Calculated properties

compound, space group, functional, result
Li2Ba2AsBi, Ama2, GGA-PBEsol, unit cell volume 1404 Å³; number of formula units Z 8
BaSrTi2O6, P4/mmm, GGA-PBE, unit cell volume (10 atoms) 126.4 Å³